DFT results

HSE06 gives triclinic Li2 O4 Rb2 Si1 [#2] a calculated E<sub>g</sub> of 5.7 eV.